Calculated properties

compound, space group, system, functional, remark, result
KBiO2, C2/c, -, r2SCAN, -, average high-frequency dielectric constant 3.943; static refractive index n(0) averaged over directions 1.986
AgCu2TaSe4, P-42m, "Sr dopant on an Ag site, under the most favorable growth conditions for the defect", r²SCAN+rVV10 with HSE06 band edges, -, "E_f(q = +1, EF = E_VBM) 1.04 eV; E_f(q = 0, EF = E_VBM) 2.86 eV; E_f(q = -1, EF = E_VBM) 5.56 eV"
Ca3Pd2Ga3Ge, P-62m, "(10-10)-oriented surface, t_film = 18.8 Å", HSE06, doubtful: it includes the strain energy of another functional's geometry, surface energy per unit area 0.91 J/m2
Ca4Al6WO16, I-4, -, r2SCAN, signs depend on the cell's orientation, SHG coefficient d31 0.54 pm/V; SHG coefficient d14 -0.01 pm/V
La2PdPtZn4, Amm2, "(102)-oriented surface, La-terminated, with La, Zn and Pt beneath", r2SCAN, -, vacuum work function 2.26 eV
NaInSe2 (01-12) on a TaVO5 (010) substrate, -, -, r²SCAN+rVV10, -, ideal work of separation (W_sep) 0.63 J/m2; d_min (film–substrate) 2.13 Å; interfacial dipole -1.40 eV
CsCuRhF6, Imma, -, r²SCAN+U, -, energy above the ground-state hull 0.0 meV atom⁻¹; calculated density 4.85 g cm⁻³
Ba2Pt6GaSb, C2/m, -, r2SCAN, -, average Bader volume of Ba 26.0 Å^3; average Bader volume of Pt 23.9 Å^3; average Bader volume of Ga 14.0 Å^3; average Bader volume of Sb 21.2 Å^3
Mg2NiO4, Imma, -, r²SCAN+U, -, % change in a per 1% change in cell volume 0.31; percentage b-axis strain at 1% volumetric strain 0.39; % change in c per 1% change in cell volume 0.30
FeCo4Pt3, Immm, -, r²SCAN + SOC, -, MAE/V 4.71 MJ/m³; magnetic anisotropy energy (MAE) 0.61 meV per magnetic atom; anisotropy field 8.7 T; magnetic hardness parameter κ 1.79; theoretical maximum energy product 366 kJ/m³; spin magnetization μ₀M 1.36 T
Ti2Ge, P4/nmm, "(101)-oriented surface, t_film = 9.7 Å", PBEsol, -, vacuum work function 3.17 eV
Sr2CaSbO6, C2/m, -, r2SCAN, -, Sr 4d partial density of states at the Fermi level per eV per Sr atom 0.077; Ca 3d partial density of states at the Fermi level per eV per Ca atom 0.044; Sb 5s partial density of states at the Fermi level per eV per Sb atom 0.001; Sb 5p partial density of states at the Fermi level per eV per Sb atom 0.005; O 2p partial density of states at the Fermi level per eV per O atom 1.04